DFT results

- Ta6InSb (Pm-3): r2SCAN unit cell volume (8 atoms) 147.8 Å³, volume per atom 18.48 Å³
- Ti2TaSi4Ge2 (C2): r2SCAN+D3(BJ) unit cell volume (Z = 2) 259.4 Å³, volume per atom 14.41 Å³
- Y2AgZn3 (Fmmm): r2SCAN unit cell volume (Z = 8) 983.5 Å³
- Hg3ZnSTe3 (R3m): LDA unit cell volume (hexagonal axes) 694.1 Å³, number of formula units Z 3
- Cr2Ti4TaNbN8 (C2/m): r2SCAN unit cell volume (32 atoms) 311.6 Å³
- NbOI2 (C2): PBE+D3(BJ) unit cell volume (Z = 4) 427.0 Å³
- CrFe2Rh (I4/mmm): PBEsol (remark: doubtful) unit cell volume (8 atoms) 94.35 Å³
- Hf2ZrS4Se2 (Cm): LDA unit cell volume 392.1 Å³, number of formula units Z 2, volume per atom 21.78 Å³
- TlAgCo2Br6 (C2/c): r2SCAN+U+rVV10 unit cell volume (Z = 4) 1165 Å³, volume per atom 29.12 Å³
- Cs2NbCl4Br2 (I4/mmm): SG4 unit cell volume (18 atoms) 580.8 Å³, volume per atom 32.27 Å³
- Ta3AlB8 (P6/mmm): r2SCAN unit cell volume 108.0 Å³, number of formula units Z 1, volume per atom 9.000 Å³
- MnWSn (P63/mmc): PBEsol unit cell volume 98.21 Å³, number of atoms in the cell 6, volume per atom 16.37 Å³
- CsCl-type YCu: PET-OMAD-S (machine-learned potential) unit cell volume (2 atoms) 40.14 Å³, volume per atom 20.07 Å³
- NaSe (P-1): LDA unit cell volume (4 atoms) 103.5 Å³
- Cs2Au2TeSe5 (C2): PET-OMat-S (machine-learned potential) unit cell volume 711.7 Å³, number of atoms in the cell 20
- CaC2 (I4/mmm): PET-OMat (a learned potential that was trained on PBE), at its own relaxed structure and not DFT's unit cell volume 96.54 Å³, number of formula units Z 2
- Na4USe5 (I4/m): r2SCAN+rVV10 unit cell volume (Z = 2) 492.2 Å³
- La2RhSe (Cmcm): r2SCAN+rVV10 unit cell volume (16 atoms) 419.5 Å³
- NaSm3SiS7 (P63): r2SCAN unit cell volume 511.9 Å³, number of formula units Z 2
- Hf2ZrSe6 (R-3): HSE06+D3 unit cell volume (hexagonal axes, 27 atoms) 693.3 Å³, volume per atom 25.68 Å³
- rutile TiO2: PW91 unit cell volume (Z = 2) 64.01 Å³, volume per atom 10.67 Å³
- Sr2Pd2Al (Fdd2): r2SCAN unit cell volume (Z = 8) 989.0 Å³, volume per atom 24.72 Å³
- Cs2NaCdF6 (Fm-3m): r2SCAN unit cell volume (Z = 4) 709.1 Å³
- InGa3PBi3 (P3m1): PET-OMAD-S (machine-learned potential) unit cell volume (Z = 1) 239.8 Å³